DFT (r2SCAN) run on NbCu3 [I4/mmm] finished: ab-plane ρ × λ = 16.98 10⁻¹⁶ Ω m², ρλ figure of merit for c-axis transport = 17.43 10⁻¹⁶ Ω m²
DFT-PBEsol run on La2Al2S [R-3m] finished: ab-plane ρ × λ = 31.89 10⁻¹⁶ Ω m², ρλ figure of merit for c-axis transport = 33.77 10⁻¹⁶ Ω m², Hill-averaged Poisson ratio = 0.227, polycrystalline longitudinal sound velocity = 5.280 km/s, isotropic aggregate V_S = 3.137 km/s, elastic Debye temperature θ_D = 355.4 K